* La3Ta2N6 (I4/mmm): r²SCAN unit cell volume (22 atoms) 334.2 Å³
* Cr3Si4 (I4/mmm): GGA-PBEsol unit cell volume 161.8 Å³, number of atoms in the cell 14, volume per atom 11.56 Å³
* AlW2Ti (Imm2): GGA-PBEsol unit cell volume 124.5 Å³, number of atoms in the cell 8, volume per atom 15.56 Å³
* AgCu2Al (P4/mmm): r²SCAN unit cell volume (4 atoms) 54.61 Å³
* KBS2O8 (I-4): r²SCAN unit cell volume 312.5 Å³, number of atoms in the cell 24
* rutile titania (P4_2/mnm): revPBE unit cell volume (Z = 2) 64.84 Å³
* HfZrCO (R3m): vdW-DF-cx unit cell volume (hexagonal axes, 12 atoms) 148.5 Å³
* MgCdHg2Te4 (R3m): PET-OMat-S+D3(BJ) (machine-learned potential) unit cell volume (hexagonal axes) 827.9 Å³, number of formula units Z 3